| crystal | space group | case | theory | remark | result |
|---|---|---|---|---|---|
| NaTc₁₂Br₂₅ | P1̄, no. 2 | - | r2SCAN+rVV10 | - | E_above_hull 0.0 meV atom⁻¹; E_coh 3.67 eV atom⁻¹; volumetric mass density 4.92 g/cm3 |
| Sr₂Cu(OH)₆ | P2₁/c, no. 14 | - | DFT-HSE06 | - | computed VBM–CBM gap 4.4 eV |
| MgTe₂O₅ | P4₂/nbc, no. 133 | ion: Mn2+ | r2SCAN+U, scaled to measurement | - | Eem(Mn²⁺) from r²SCAN+U 1.66 eV |
| HgMnGa₄S₈ | P4̄, no. 81 | - | DFT-r2SCAN | - | E_above_hull 1 meV atom⁻¹; E_coh 3.56 eV atom⁻¹; volumetric mass density 4.19 g/cm3; formation energy with SOC -0.799 eV atom⁻¹ |
| TiS2 | P63mc | - | HSE06+D3(BJ) | - | computed Eg (direct) 1.052 eV |
| CePuBr₆ | C2/m, no. 12 | - | r2SCAN+rVV10 | - | atomic volume 36 A^3/atom |
| YZr₂Pt₂AuSb₄ | Cc, no. 9 | - | DFT-r2SCAN | - | shear modulus G 47 GPa; Young modulus 124 GPa |
| HgMn₃S₂Te₂ | R3m, no. 160 | on the lattice of HgZn3S2Te2 | DFT-HSE06 | doubtful | computed VBM–CBM gap 0.6 eV |
| KAuSe₂ | P4/mbm, no. 127 | -3% biaxial strain in the (100) plane | BEEF-vdW | - | lowest zone-center optical phonon frequency (negative if imaginary) 21.92 cm-1 |
| Li₃Tb₂SbS₆ | C2/m, no. 12 | - | DFT-HSE06 | 4f levels left out | computed smallest direct gap 2.97 eV; computed energy gap including spin-orbit interaction 2.56 eV; computed minimum vertical band gap in the presence of SOC 2.96 eV |
| Mg₂MnI₆ | - | sheet | vdW-DF-C09 | - | EA 4.2 eV |
| GaVO₄ | Cmcm, no. 63 | - | DFT-r2SCAN | - | one-dimensional r.m.s. amplitude of vibration of gallium atoms at 298 K 0.068 Å; one-dimensional r.m.s. amplitude of vibration of vanadium atoms at 298 K 0.062 Å; one-dimensional r.m.s. amplitude of vibration of oxygen atoms at 298 K 0.080 Å |
| K₆SnI₈ | Fm3̄m, no. 225 | - | r2SCAN+rVV10 | - | shear modulus G 6.2 GPa; Young modulus 15.9 GPa; Poisson's ratio 0.28; volumetric mass density 3.37 g/cm3; bulk modulus under hydrostatic loading 11.9 GPa; universal anisotropy index A^U 2.2 |
| Pd₂B | Pnnm, no. 58 | +2% uniaxial strain along [001] | PET-OMat-S (machine-learned potential) | without LO-TO splitting | maximum zone-center phonon frequency (no LO-TO splitting) 558 cm-1 |
| V₆MnRu₅ | Immm, no. 71 | - | DFT-r2SCAN | - | 3d-projected electron count per V site in the occupied bands 3.8; normalized first moment of the occupied V 3d projected density of states about EF -2.63 eV; 3d-projected electron count per Mn site in the occupied bands 5.8; normalized first moment of the occupied Mn 3d projected density of states about EF -2.68 eV; 4d-projected electron count per Ru site in the occupied bands 7.3; normalized first moment of the occupied Ru 4d projected density of states about EF -3.52 eV |
| LuYO₃ | P2₁/m, no. 11 | - | DFT-PBEsol | doubtful | hole effective mass (harmonic mean over directions) 1.442 m0 |
| hafnium(0001)/lithium oxide (111) interface | - | - | r2SCAN+rVV10 with HSE06 band edges | - | Schottky barrier height for electrons 4.03 eV |
| WO₃ | Pbcm, no. 57 | holes | HSE06 + spin-orbit coupling | - | thermopower at 600 K for a doping level of 1e+18 cm⁻³ 776 μV K⁻¹; thermopower at 600 K for a doping level of 1e+19 cm⁻³ 578 μV K⁻¹; thermopower at 600 K for a doping level of 1e+20 cm⁻³ 380 μV K⁻¹; thermopower at 600 K for a doping level of 1e+21 cm⁻³ 186 μV K⁻¹ |
| BaAl₂O(BO₃)₂ | R32, no. 155 | barium monovacancy (V(Ba)) | r2SCAN with HSE06 band edges | further charges may be stable | no-phonon line energy for electron trapping by the defect in charge state -1 3.95 eV; dFC (electron capture, initial charge state -1) 1.21 eV; average phonon energy ⟨ħω⟩ for electron trapping at a defect of charge -1 99 meV; classical energy barrier to non-radiative electron capture by the defect in charge state -1 1.55 eV; luminescence peak if a centre of charge -1 captures an electron radiatively 2.74 eV; emission FWHM at 300 K for electron capture in charge state -1 0.83 eV |
| Sr₂Mg(BO₃)₂ | C2/m, no. 12 | - | DFT-r2SCAN | - | E_above_hull 0.0 meV atom⁻¹; E_coh 6.21 eV atom⁻¹; volumetric mass density 4.23 g/cm3 |
| YAlF₆ | Fm3̄m, no. 225 | +1.5% biaxial strain in the (001) plane | DFT (LDA) | - | E_strain 5.883 meV atom⁻¹; average in-plane stress (tensile positive) 4.002 GPa |
| LiOsCl₆ | C2/m, no. 12 | - | r2SCAN+rVV10 | - | mean Bader atomic volume of lithium 3.6 Å^3; mean Bader atomic volume of osmium 12.8 Å^3; mean Bader atomic volume of chlorine 27.7 Å^3 |
| CrAg₂₀Au₁₅ | Pmm2, no. 25 | dilute Cr solute | DFT-r2SCAN | with the Cr on Ag | dopant heat of solution ΔH_sol 0.23 eV; dopant solution enthalpy ΔH_sol at the solid solubility limit 0.41 eV; change in supercell volume induced by a single dopant atom -1.1 Å^3; Eb (solute–vacancy) 0.01 eV |
| AgI | F-43m | - | DD-r2SCANH with spin-orbit coupling | - | lowest direct band-to-band transition energy minus band gap in DD-r2SCANH 0.00 eV |
| Ni₄CuSn | C2/m, no. 12 | - | DFT-r2SCAN | - | C44 98.9 GPa; C55 56.8 GPa; C66 92.0 GPa; C15 28.2 GPa; C25 2.5 GPa; C35 -23.3 GPa |
| LaSiO | P4/nmm | - | DFT-r2SCAN | - | volumetric mass density 4.89 g/cm3; decomposition energy ΔEd (compound minus competing phases) 287 meV atom⁻¹; E_coh 5.84 eV atom⁻¹; total DOS at the Fermi energy 0.41 per eV per atom |
| RbMnTiCl₆ | C2/c, no. 15 | - | r2SCAN+U+rVV10 | - | density of states effective mass for electrons 10 m0; effective density of states in the conduction band at 300 K 8.5e+20 cm⁻³; splitting between the lowest CB and the next like-spin CB 0.00 eV; spin splitting between the conduction band edges 0.66 eV; hole effective mass 7.8 m0; valence-band density-of-states effective mass 7.6 m0 |
| CaSnSb₂ | I4/mcm, no. 140 | - | r2SCAN+rVV10 | - | L* value 78; CIE a* -1; CIELAB yellow-blue coordinate b* 0.00; CIE 1976 a,b chroma 1 |
| Y₂RhGe | Amm2, no. 38 | on the lattice of Y2AuGe | PET-OMAD-S (machine-learned potential) | - | lowest zone-center optical phonon frequency (negative if imaginary) 96.35 cm-1 |
| amorphous Zn₂₀Sn₂₀O₆₀ | - | chlorine atom occupying an oxygen site (Cl(O)), mean over sites, Fermi level at the valence band's top, against Cl2 molecules and O2 molecules | DFT-HSE06 | this method failed its lab check; a learned potential made the glass | formation energy for q = +1 -0.52 eV |
| Rb₃K₂TlF₆ | C2/m, no. 12 | - | DFT-r2SCAN | - | E_above_hull 13 meV atom⁻¹; E_coh 3.65 eV atom⁻¹; volumetric mass density 4.29 g/cm3; formation energy with SOC -2.697 eV atom⁻¹ |
| Sr₆SiGeN₆ | R3, no. 146 | - | GLLB-SC | - | hole effective mass (harmonic mean over directions) 0.948 m0 |